{"formula": "Mo2BGa", "sg": "P63/mmc", "xc": "PET-OMat-S (machine-learned potential)", "unit cell volume [Å³]": 110.2, "number of formula units Z": 2, "volume per atom [Å³]": 13.78}